{"formula": "TmBi2Se4Br", "sg": "P4/mmm", "xc": "MACE-MPA-0 (machine-learned potential)", "unit cell volume (8 atoms) [Å³]": 233.6}
{"formula": "monoclinic LaLuY₂O₆", "sg": "Pm", "xc": "DFT (r2SCAN)", "volume of the conventional unit cell [Å³]": 140.7, "number of formula units Z": 1}
{"formula": "monoclinic ScGa₆Al₂", "sg": "P2₁/c", "xc": "DFT (r2SCAN)", "unit cell volume [Å³]": 319.7, "number of formula units Z": 2}
{"formula": "rhombohedral Ga₅N₂P₃", "sg": "R3m", "xc": "DFT (r2SCAN)", "unit-cell volume (hexagonal axes) [Å³]": 496.5, "number of atoms in the cell": 30}
{"formula": "cubic Ba₃ZnO", "sg": "Pm-3m", "xc": "DFT (r2SCAN)", "unit-cell volume (Z = 1) [Å³]": 163.2, "volume per atom [Å³]": 32.64}
{"formula": "Sn2O3", "sg": "R-3", "xc": "optB86b-vdW", "unit-cell volume (hexagonal axes, 30 atoms) [Å³]": 513.9}
{"formula": "tetragonal Er₂Ni₂In", "sg": "P4/mbm", "xc": "DFT (r2SCAN)", "cell volume [Å³]": 190.7, "number of atoms in the cell": 10}
{"formula": "monoclinic HfPt₂Se₆", "sg": "C2/m", "xc": "DFT (LDA)", "unit cell volume (Z = 2) [Å³]": 395.6}
{"formula": "orthorhombic V₂W", "sg": "Cmme", "xc": "DFT (r2SCAN)", "volume of the unit cell [Å³]": 170.3, "number of atoms in the cell": 12}
{"formula": "rhombohedral Nb₂IrCo₃", "sg": "R-3m", "xc": "DFT (PBEsol)", "unit cell volume (hexagonal axes) [Å³]": 236.2, "number of formula units Z": 3}
{"formula": "monoclinic K₄NiO₄", "sg": "C2/m", "xc": "PET-OMat-S (machine-learned potential)", "unit cell volume (18 atoms) [Å³]": 339.7}
{"formula": "tetragonal TiRhCu₂", "sg": "I4/mmm", "xc": "PET-OMAD-S (machine-learned potential)", "volume of the unit cell [Å³]": 102.3, "number of formula units Z": 2}
{"formula": "B2 LiAg", "xc": "PW91", "unit-cell volume [Å³]": 31.79, "number of atoms in the cell": 2}
{"formula": "LaLu2Cu", "sg": "P4mm", "xc": "DFT (PBEsol)", "unit cell volume (Z = 1) [Å³]": 100.5}
{"formula": "rhombohedral In₃Ga₄P₄As₃", "sg": "R3m", "xc": "DFT (PBEsol)", "conventional cell volume (hexagonal axes) [Å³]": 985.7, "number of formula units Z": 3}
{"formula": "orthorhombic BaIr₂Ga₅", "sg": "Immm", "xc": "DFT (r2SCAN)", "unit cell volume (Z = 2) [Å³]": 329.9}